GAM run on FeCo2Ni2Pt [Amm2, No. 38], 1 + 1 superlattice (remark: doubtful: it includes the strain energy of another functional's geometry) finished: formation energy = -0.05 eV per atom
r2SCAN+rVV10 run on Ag2TiTeO6 [R3, No. 146] finished: formation energy = -1.52 eV per atom
r2SCAN+rVV10 run on Na3Y3NpSe8 [R-3m, No. 166] finished: formation energy = -1.90 eV per atom
DFT (PBEsol) run on HfPdCuIn [F-43m, No. 216] finished: formation energy = -0.47 eV per atom
PET-OMat-S (machine-learned potential) run on MgCoB [P4/nmm, No. 129] finished: formation energy = -0.20 eV per atom
r2SCAN+U run on Ag3UCl2F6 [C2/m, No. 12] finished: formation energy = -2.26 eV per atom
mBEEF run on Hg4MgS4Se [R3m, No. 160] finished: formation energy = -0.42 eV per atom
r2SCAN+rVV10 run on Cd2BiBr [I-42d, No. 122], no spin finished: formation energy = -0.25 eV per atom
hybrid DFT (HSE06) run on ScHfZnIn [P4mm] (remark: doubtful: it includes the strain energy of another functional's geometry) finished: formation energy = -0.30 eV per atom
r2SCAN+D3(BJ) run on SbBiTe3 [C2/m, No. 12] finished: formation energy = -0.18 eV per atom
DFT (r2SCAN) run on Zr5Tl2C3 [R-3m, No. 166] finished: formation energy = -0.82 eV per atom
DFT (r2SCAN) run on ZrTaGaC [P-6m2, No. 187] finished: formation energy = -0.71 eV per atom
DFT (r2SCAN) run on L12 Ni3Cu finished: formation energy = 0.05 eV per atom
DFT-LDA run on Ge2S3 [C2/m, No. 12] finished: formation energy = -0.39 eV per atom
r2SCAN+rVV10 run on Sn5SbTe4 [R-3m] finished: formation energy = -0.21 eV per atom
RPA@r2SCAN run on HfPdAuAl [F-43m, No. 216] finished: formation energy = -0.65 eV per atom